- Ca4Al2Sb2Se3 in R-3m, No. 166, neutral vacant Se site (Va_{Se}): DFT (r2SCAN) net moment change per monovacancy (ΔM_vac) 0.00 μB
- fergusonite LaNbO4 in C2/c, neutral La vacancy: DFT (r2SCAN) net moment change per monovacancy (ΔM_vac) 1 μB
- SnGeSe2 in Pmc21, neutral Se vacancy: r²SCAN+rVV10 net moment change per monovacancy (ΔM_vac) 0.00 μB
- AgAuSe4 in P21/m, No. 11, neutral vacant Se site (Va_{Se}): r²SCAN+rVV10 net moment change per monovacancy (ΔM_vac) 0.00 μB
- AlTiN2 in P4/mmm, No. 123, neutral vacant N site (Va_{N}): DFT (r2SCAN) net moment change per monovacancy (ΔM_vac) 0.00 μB